ScCu2S3 [No. 160] was studied in DFT (PBE), where its magnetic moment per formula unit equals 0.00 μB.
RhLa2CaS2O4 [No. 2] was studied in HISS (remark: another spin order may be lower), where its magnetic moment per formula unit equals 1.0 μB.
Within r2SCAN+rVV10, AlPd2CsGe [No. 129] is found to have a magnetic moment per formula unit of 0.00 μB.
Within HSE06+D3, HgTlCl3 [No. 62] is found to have a magnetic moment per formula unit of 0.00 μB.
Tc2PaTh [No. 225] was studied in DFT (r2SCAN), where its magnetic moment per formula unit equals 0.00 μB.
CoMo [R-3m] was studied in DFT (PBEsol) (remark: not the ground state), where its magnetic moment per formula unit equals 0.35 μB.
Within HISS, Au2Ti [No. 10] (remark: another spin order may be lower) is found to have a magnetic moment per formula unit of 1.81 μB.
Within r2SCAN-L, Fe3Pt2PdNi6 [Pmm2] (remark: another spin order may be lower) is found to have a magnetic moment per formula unit of 14.29 μB.